Simulation summary

DFT (r2SCAN) predicts that V3W3Mo2 [Immm] has a bulk modulus of 263 GPa. r²SCAN+rVV10 gives Ba3Sb2O [Pbam] a rms displacement at 298 K (O, a) of 0.127 Å, a rms displacement at 298 K (O, b) of 0.134 Å and a rms displacement at 298 K (O, c) of 0.107 Å. DFT (r2SCAN) predicts that Ta₆GaSb [Pm3̄, #200] has a unscreened plasma energy of free electrons of 3.91 eV, a lowest plasmon of 20.03 eV, a sunlight absorbed by an opaque piece of 43 %, a daylight through a 10 nm film of 18 % and a mean interband ε2 from 800 to 2500 nm of 32. DFT (r2SCAN) gives NaCl-type LaO a volume of 17.1 Å³/atom. r²SCAN+rVV10 gives a ZrAl₃ (001)/YPt₂ (100) junction a work of separation of 4.04 J/m², a shortest distance across of 2.51 Å and a contact potential of -0.29 eV. DFT-PBEsol predicts that HfTi₃O₈ [Cm, #8] (-2% equibiaxial strain in (001)) has a mean electron mass of 0.68 m_e. DFT (r2SCAN) gives ScMg₅Pt₆ [Cmmm, #65] an interband ε2 (3 eV) of 9.7 and an interband ε2 (5 eV) of 6.3. GFN1-xTB (tight binding) gives InAl₄P₅ [Imm2, #44] (remark: without LO-TO splitting) a top optical phonon of 396 cm-1. r²SCAN+U+rVV10 gives CoMn3O8 [R-3m] a calculated band gap of 1.48 eV. DFT (r2SCAN) predicts that YFeRhSi₂ [I4̄m2, #119] has a states at the Fermi level of 0.44 per eV per atom. DFT (r2SCAN) predicts that Sr₃Pd₃Zn₈ [Immm, #71] (remark: metallic, and in good metals electrons carry most of the heat) has a bulk over shear modulus of 1.88, a longitudinal sound speed of 3.50 km/s, a transverse sound speed of 1.95 km/s, a mean sound speed of 2.17 km/s, a Debye temperature of 239 K and a minimum lattice thermal conductivity of 0.56 W/(m K). DFT (r2SCAN) predicts that AuSnNb₂S₄ [P3̄m1, #164] has a reflectance (450 nm) of 37 %, a reflectance (550 nm) of 36 %, a reflectance (633 nm) of 44 % and a reflectance (650 nm) of 44 %. r²SCAN+rVV10 predicts that a Te (101̄0)/MnO₂ (100) junction has a work of separation of 0.560 J/m², a shortest distance across of 2.86 Å and an interface dipole of -2.38 eV. r²SCAN+rVV10 predicts that a Pt (111)/AlF₃ (0001) junction has a shortest distance across of 2.20 Å and an interface dipole of -2.26 eV. r²SCAN+rVV10 with HSE06 band edges predicts that Mo vacancy in 2H-MoTe2 [P63/mmc] has a transition level above valence band (+1/0) of 0.27 eV, a transition level below conduction band (+1/0) of 0.92 eV, a transition level above valence band (0/-1) of 0.71 eV, a transition level below conduction band (0/-1) of 0.47 eV, a transition level above valence band (-1/-2) of 0.92 eV and a transition level below conduction band (-1/-2) of 0.27 eV. DFT (r2SCAN) gives NdGdCu₂O₂S₂ [P4mm, #99] (remark: 4f levels left out) an energy above hull of 14 meV/atom, a density of 6.86 g/cm³ and a net moment without the 4f moments of Nd of 0.00 μB per formula unit.